Computed values

When Zn3PI3 (Pm) is calculated with r2SCAN meta-GGA, the calculated energy band gap is 2.50 eV.

We ran r2SCAN meta-GGA on LaAlF6 (R-3m) and found that its shear modulus G is 46 GPa and its elastic modulus is 124 GPa.

When a nitrogen-on-oxygen substitution in Sr3InRhO6 (R-3c) (in the growth environment that most promotes this defect) is calculated with r²SCAN with HSE06 band edges, the formation energy (charge +1, Fermi level at VBM) is 3.79 eV, the formation energy (charge 0, Fermi level at VBM) is 2.88 eV and the formation energy (charge -1, Fermi level at VBM) is 4.63 eV.

We ran r²SCAN+U on double perovskite Ca2MnWO6 and found that its RMS atomic displacement (Ca, a axis, 298 K) is 0.086 angstrom, its rms displacement of Ca along the b axis at 298 K is 0.081 angstrom, its rms vibrational amplitude of calcium in the c direction at 298 K is 0.091 angstrom, its RMS atomic displacement (Mn, a axis, 298 K) is 0.077 angstrom, its rms displacement of Mn along the b axis at 298 K is 0.074 angstrom and its rms vibrational amplitude of manganese in the c direction at 298 K is 0.073 angstrom.

When WCo2 (P63/mmc) is calculated with r2SCAN meta-GGA, the closest Co–Co contact distance is 2.29 angstrom and the nearest-neighbour W–Co distance is 2.73 angstrom.

We ran r²SCAN shifted to the HSE06 gap on Ba2Mn2As2O (C2/m) and found that its RI (long-wavelength limit) is 2.89, its high-frequency dielectric constant is 8.34, its n(589 nm) is 3.57, its optical birefringence (λ → ∞) is 0.067, its birefringence at 589 nm is 0.477 and its photon energy hν at the 1 per micron onset of direct absorption is 1.86 eV.

We ran DFT (PBEsol) on KAsTe2 (R3m) and found that its lowest zone-center optical phonon frequency (negative if imaginary) is 79.79 cm⁻¹, its orientation-averaged phonon thermal conductivity at 300 K is 1.631 W/m·K, its in-plane (⊥ c) lattice thermal conductivity at 300 K is 1.885 W/m·K, its c-axis phonon thermal conductivity κph at T = 300 K is 1.122 W/m·K and its orientation-averaged phonon thermal conductivity at 300 K for isotopically pure material is 1.639 W/m·K.

We ran HSE06 hybrid DFT on Ag2CdSiS2Se2 (C2) (+1.6% biaxial strain in (001), no Poisson relaxation) and found that its strong-absorption edge at α = 10 × 10⁴ cm⁻¹ is 3.327 eV, its reflectance R at λ = 589 nm is 19.14 %, its n(589 nm) is 2.546, its extinction coefficient κ (λ = 589 nm) is 0.143, its n(193 nm) is 2.089 and its extinction coefficient κ (λ = 193 nm) is 1.388.

When a tin-on-antimony substitution in L-antimony(III) oxide fluoride (in the growth environment that most promotes this defect) is calculated with r²SCAN+rVV10 with HSE06 band edges, the formation energy (charge 0, Fermi level at VBM) is 1.80 eV and the formation energy (charge -1, Fermi level at VBM) is 2.98 eV.

When Ge2H4O2SSe (Pc) (at a pressure of 2 GPa) is calculated with r²SCAN+D3(BJ)-ATM, the electron band mass is 0.80 m₀.

We ran r²SCAN shifted to the HSE06 gap on Ac2MgSnO6 (P21/c) and found that its RI (long-wavelength limit) is 1.98, its high-frequency dielectric constant is 3.92, its n(589 nm) is 2.01, its optical birefringence (λ → ∞) is 0.018, its birefringence at 589 nm is 0.019 and its Abbe coefficient is 48.

We ran r²SCAN+rVV10 on BiInS2 (C2/m) and found that its formation energy is -0.55 eV/atom.

We ran r2SCAN meta-GGA on MgRuGa (Cmcm) and found that its elastic constant C44 is 45.8 GPa, its elastic constant C55 is 61.9 GPa and its elastic constant C66 is 68.5 GPa.

When LiZr4Te8 (C2/m) is calculated with r2SCAN meta-GGA, the calculated energy band gap is 0.00 eV.

When Sr3Ge2N2 (P21/m) is calculated with HSE06 with spin–orbit coupling, the intrinsic Seebeck coefficient along the direction of highest electrical conductivity at 300 K is -3 μV/K, the intrinsic Seebeck coefficient along the direction of highest electrical conductivity at 600 K is -6 μV/K, the intrinsic Seebeck coefficient along the direction of highest electrical conductivity at 900 K is -9 μV/K, the thermopower S at 300 K (undoped, direction of second-highest electrical conductivity) is 2 μV/K, the thermopower S at 600 K (undoped, direction of second-highest electrical conductivity) is 4 μV/K and the thermopower S at 900 K (undoped, direction of second-highest electrical conductivity) is 6 μV/K.

When In12Ga4Ir2O15 (Pnn2) is calculated with r2SCAN meta-GGA, the calculated Eg of the non-polar reference phase is 1.92 eV.